DFT results

RbBa2SiO4F (I4/mcm) by HSEsol → magnetic moment 0.00 μB/formula unit
Ti<sub>3</sub>CrC<sub>4</sub> (#166) by r²SCAN → M<sub>tot</sub> per f.u. 0.00 Bohr magnetons
VNiBi (#194) by optB88-vdW (remark: not the ground state) → total spin moment 1.27 μB per formula unit
ThClF<sub>3</sub> (#62) by r2SCAN+rVV10 → total spin moment 0.00 μB/formula unit
TiTaAuN (#164) by PBEsol → net magnetic moment 0.00 μB per formula unit
PtFeCo3Ni3 (C2/m) by PBE (remark: another spin order may be lower) → net magnetic moment 9.98 μB per formula unit
La<sub>2</sub>FeAlO<sub>6</sub> (#123) by RPBE (remark: another spin order may be lower) → magnetic moment 2.48 μB per formula unit
ReN2 (P21/c) by PBEsol → magnetic moment 0.00 μB per formula unit
Ta<sub>2</sub>NiOs (#225) by r²SCAN → net magnetisation 0.00 μB per formula unit
Hf<sub>6</sub>MnP<sub>2</sub> (#189) by HSE06 (remark: other calculations of this phase find no net moment) → total magnetic moment per formula unit 3.02 μB
Li2SiH6 (P42/mnm) by r²SCAN → total magnetic moment per formula unit 0.00 μB
Ca2Ge (Fm-3m) by PBE → net magnetic moment 0.00 μB/formula unit
Ce<sub>4</sub>Ge<sub>2</sub>Bi (#122) by r2SCAN+rVV10 → total spin moment 4.99 μB/formula unit
CoCu<sub>2</sub>Pt<sub>2</sub>Pd<sub>4</sub> (#44) by r²SCAN (remark: another spin order may be lower) → magnetic moment per formula unit 3.18 μB
ScHf<sub>3</sub>Zr<sub>2</sub>C<sub>4</sub>N<sub>2</sub> (#51) by r²SCAN → magnetic moment 0.00 μB/formula unit
MoPt<sub>3</sub> (#221) by r2SCAN+SOC → total spin moment 2.08 μB/formula unit
LuCuTe<sub>2</sub> (#156) by vdW-DF-cx → total magnetic moment 0.00 μB/formula unit
Mn<sub>3</sub>Ga (#223) by vdW-DF2 (remark: another spin order may be lower) → total magnetic moment 1.27 μB/formula unit
SnMoF<sub>5</sub> (#15) by r2SCAN+U → net moment per formula unit 0.00 μB
Cs1 S4 Sc1 Zn2 (#164) by r2SCAN+rVV10 → net moment per formula unit 0.00 μB
L10 PtZn by r2SCAN+rVV10 → net magnetic moment 0.00 μB per formula unit
MnFe<sub>3</sub>Co (#44) by SCAN+rVV10 (remark: another spin order may be lower) → total spin moment 12.38 μB/formula unit
Mg2Zn3TeS4 (P1) by r²SCAN → total spin moment 0.00 μB per formula unit
Cs2KScBr6 (Fm-3m) by r²SCAN → total spin moment 0.00 μB/formula unit